First-principles data

- Al2GeTe4 (I-4), electrons in the conduction band: HSE06+SOC highest power factor normalised by the relaxation time at 300 K 6.6 ×10¹⁰ W/(m K² s), highest power factor normalised by the relaxation time at 600 K 23 ×10¹⁰ W/(m K² s), highest power factor normalised by the relaxation time at 900 K 43 ×10¹⁰ W/(m K² s)
- Ca6Cu2Sn (Immm): r²SCAN electron population outside the atomic regions per formula unit 1.05
- AlCrAsO6 (P-31c): r2SCAN+U As 4p PDOS per atom integrated over occupied states 1.1, occupied As 4p band centre relative to EF -6.21 eV, O 2p PDOS per atom integrated over occupied states 5.0, occupied O 2p band centre relative to EF -3.52 eV
- gamma-tricalcium phosphate, nitrogen substitutional on oxygen, site multiplicity 18, Wyckoff letter h, frac. coords 0.16 0.84 0.57: HSE (remark: further charges may be stable) E(+/3+) - E_VBM 1.25 eV, E_CBM - E(+/3+) 6.23 eV, E(0/+) - E_VBM 2.16 eV, E_CBM - E(0/+) 5.33 eV, E(-/0) - E_VBM 2.52 eV, E_CBM - E(-/0) 4.96 eV